Calculated properties

## CaF6KZn [Imma, No. 74]
r2SCAN shifted to the HSE06 gap results
n (E ∥ a, λ = 589 nm): 2.88
refractive index n along [010] at λ = 589 nm: 1.52
refractive index at 589 nm for light polarized along c: 3.19

## Br2NaO4Sb3 [Amm2, No. 38]
r2SCAN shifted to the HSE06 gap results
n (E ∥ a, λ = 589 nm): 2.47
refractive index n along [010] at λ = 589 nm: 2.48
refractive index at 589 nm for light polarized along c: 2.31

## AgBaLaS3 [Pnma, No. 62]
r2SCAN+rVV10 shifted to the HSE06 gap results
n (E ∥ a, λ = 589 nm): 2.66
refractive index n along [010] at λ = 589 nm: 2.67
refractive index at 589 nm for light polarized along c: 2.66

## AuPb4Rb3 [Pmmn, No. 59]
r2SCAN shifted to the HSE06 gap results
n (E ∥ a, λ = 589 nm): 3.26
refractive index n along [010] at λ = 589 nm: 3.91
refractive index at 589 nm for light polarized along c: 4.01

## Na2CuZnF6 [P21/c]
r2SCAN shifted to the HSE06 gap results
refractive index n along [010] at λ = 589 nm: 1.45
n (λ = 589 nm, E at 24° to a): 1.46
refractive index at 10° from [001] at a wavelength of 589 nm: 1.48

## Ag8Se6Sn [Pmn21, No. 31]
r2SCAN shifted to the HSE06 gap results
n (E ∥ a, λ = 589 nm): 3.31
refractive index n along [010] at λ = 589 nm: 3.19
refractive index at 589 nm for light polarized along c: 3.21

## GdPS [Pnma]
r2SCAN shifted to the HSE06 gap results
n (E ∥ a, λ = 589 nm): 3.69
refractive index n along [010] at λ = 589 nm: 3.83
refractive index at 589 nm for light polarized along c: 3.26

## RbB3O5 [C2/c]
r2SCAN shifted to the HSE06 gap results
refractive index at 51° from [001] at a wavelength of 589 nm: 1.57
refractive index n along [010] at λ = 589 nm: 1.62
n (λ = 589 nm, E at 37° to a): 1.64

## (NH4)2Cu2P6O18·8H2O [P-1, No. 2]
r2SCAN+rVV10 shifted to the HSE06 gap results
principal refractive index at 589 nm (4° from b): 1.51
refractive index at 56° from [001] at a wavelength of 589 nm: 1.51
n (λ = 589 nm, E at 30° to a): 1.54

## lizardite (H4Mg3O9Si2) [P31m, No. 157]
r2SCAN+rVV10 shifted to the HSE06 gap results
ordinary refractive index at 589 nm: 1.54
refractive index at 589 nm for light polarized along c: 1.57
observed: H4Mg3O9Si2 (antigorite): refractive index = 1.57 (at 589 nm, single value for birefringent crystal); H4Mg3O9Si2 (chrysotile): refractive index = 1.55 (at 589 nm, single listed index)

## I7OV3 [P3m1, No. 156]
r2SCAN+U+rVV10 shifted to the HSE06 gap results
ordinary refractive index at 589 nm: 2.10
refractive index at 589 nm for light polarized along c: 2.43

## Li2PaS3 [C2/m, No. 12]
r2SCAN shifted to the HSE06 gap results
refractive index at 39° from [001] at a wavelength of 589 nm: 2.33
refractive index n along [010] at λ = 589 nm: 2.52
n (λ = 589 nm, E at 19° to a): 2.57